First-principles data

## vacancy-ordered double perovskite Rb2TiCl6 [Fm-3m]
LDA results
volume of the unit cell: 871.2 Å³
number of atoms in the cell: 36
volume per atom: 24.20 Å³

## Au₂Ga₂SeTe₃ [Fmm2]
PBEsol results
conventional cell volume: 748.8 Å³
number of formula units Z: 4

## Heusler ZnCo₂Ge
RPBE results
unit-cell volume: 194.5 Å³
number of formula units Z: 4

## CdAs2 [I4122]
LDA results
unit-cell volume (12 atoms): 287.1 Å³
volume per atom: 23.93 Å³

## KCuC₂ [P4/mmm]
r²SCAN results
cell volume: 89.20 Å³
number of formula units Z: 1
volume per atom: 22.30 Å³

## RhHg [Pm-3m]
r²SCAN results
unit cell volume (2 atoms): 33.56 Å³
volume per atom: 16.78 Å³

## K₂Pd [I4/mmm]
r²SCAN results
volume of the unit cell (Z = 2): 195.2 Å³

## K5InO4 [P2/m]
PBEsol results
unit-cell volume (10 atoms): 229.4 Å³